According to r²SCAN+rVV10, As$_{2}$TeSe$_{2}$ [R$\bar{3}$m] has an EFG tensor eigenvalue V$_{zz}$ for As of 0.79 ×10²¹ V/m², an EFG asymmetry parameter η at the As site of 0.00, an absolute value of the nuclear quadrupole coupling constant of arsenic of 5.91 MHz, a highest NQR transition frequency for As of 2.95 MHz, an EFG tensor eigenvalue V$_{zz}$ for Te of 16.4 ×10²¹ V/m² and an EFG asymmetry parameter η at the Te site of 0.00. According to r²SCAN+rVV10, HgGeF5 [P-1] has an energy above the convex hull of 0.0 meV atom⁻¹, a cohesive energy of the solid of 3.62 eV per atom, a theoretical density of 6.02 g/cm³ and a ΔH$_{f}$ (incl. SOC) of -2.287 eV per atom. At the r²SCAN+U level, W$_{3}$MnK$_{2}$O$_{12}$ [R$\bar{3}$m] shows an energy above the convex hull of 32 meV atom⁻¹ and a theoretical density of 5.62 g/cm³. According to r²SCAN+rVV10 with HSE06 band edges, a tellurium monovacancy in Bi$_{3}$AsTe$_{6}$ [R3m] (Wyckoff position 3a at (0, 0, 0.7), chemical potentials most favourable to the defect) (remark: further charges may be stable) has a formation energy in the +2 charge state with the Fermi level at the valence band maximum of 0.41 eV and a formation energy in the 0 charge state with the Fermi level at the valence band maximum of 1.39 eV.